Simulation summary

## Er2Fe14Co3 [R-3m]
r2SCAN meta-GGA results
remark: 4f moments left out
magnetic moment: 41.35 μB per formula unit

## cubic perovskite TiBaO3
r2SCAN meta-GGA results
magnetic moment: 0.00 μB per formula unit

## manganocolumbite (Nb2MnO6)
PBE0 results
remark: in its own antiferromagnetic order
magnetic moment: 0.00 μB/formula unit

## AgYBa2Si2 [P-4m2]
r²SCAN+rVV10 results
magnetic moment: 0.00 μB per formula unit

## ScMnGe [P-62m]
TPSS results
remark: other calculations of this phase find no net moment
net magnetic moment: 2.88 μB/formula unit

## Au3RbSe2 [P-3m1]
HSEsol results
net moment per formula unit: 0.00 μB

## Fe3NaO5 [Pnnm]
r²SCAN+U results
total magnetic moment: 0.00 μB/formula unit

## HoSH [P-6m2]
BEEF-vdW results
remark: another spin order may be lower
total magnetic moment: 3.91 μB/formula unit

## AcLaNa2O4 [P21/m]
r2SCAN meta-GGA results
net magnetic moment: 0.00 μB per formula unit

## La3IrSn [Pnma]
r2SCAN meta-GGA results
net magnetic moment: 0.00 μB/formula unit

## NdZnAl [P-62m]
v2-sregTM results
remark: another spin order may be lower
net magnetic moment per f.u.: 3.79 Bohr magnetons

## AgSc3N [Pm-3m]
r2SCAN meta-GGA results
total magnetic moment: 1.17 μB per formula unit

## alpha-Hg2MoO4 [C2/c]
r²SCAN+D4 results
net moment: 0.00 μB/formula unit

## CaMn3SiGe3O12 [R-3]
PBEsol+SOC results
remark: not the ground state
magnetic moment: 15.00 μB per formula unit

## NdLiSe2 [R-3m]
GGA-PBEsol results
remark: other calculations of this phase find no net moment
total spin moment per formula unit: 3.0 μB

## anti-ThCr2Si2-type BiEr2O2 [I4/mmm]
HSEsol results
remark: other calculations of this phase find no net moment
total magnetic moment: 5.95 μB per formula unit